Calculated properties

* LaB4C2 (space group Amm2, #38), neutral vacancy on the B sublattice (VB) (5-fold site), 28-atom supercell, referenced to the pure elements: PBE formation energy 0.2 eV
* orthorhombic PtSi (space group Pnma), neutral Si-on-Pt antisite, 32-atom cell, Pt-rich: PBE formation energy 4.4 eV
* ordered Hf0.5Zr0.5C (space group R-3m, #166), neutral O in an interstitial position (O_i), 28-atom supercell, referenced to the pure elements: MACE-MPA-0 (machine-learned potential) formation energy 0.1 eV
* ordered Mg0.5Cd0.5Se (space group R3m, #160), neutral Cd on the Mg site (CdMg), 28-atom supercell, referenced to the pure elements: PBE formation energy 1.2 eV
* Ba2LaTaO6 (space group C2/m, #12), neutral La on the Ba site (LaBa), 30-atom supercell, referenced to the pure elements: SCAN (remark: doubtful: it includes the strain energy of another functional's geometry) formation energy 0.7 eV